TiSrLi2O4 [No. 121] by r2SCAN (remark: without LO-TO splitting) → highest Γ-point phonon frequency 722 cm⁻¹
TiAg2F8 [No. 2] by r²SCAN+U → calculated E_gap 0.31 eV
AlInSb2 [No. 156] by PET-OMAD-S (machine-learned potential) → average lattice thermal conductivity at 300 K 10.58 W/mK, phonon thermal conductivity perpendicular to the c-axis at 300 K 11.43 W/mK, c-axis κ_lat at 300 K 8.883 W/mK, average κL at 300 K (isotopically pure) 10.65 W/mK
magnesium thiocyanate [No. 14] by r2SCAN → calculated E_gap 4.03 eV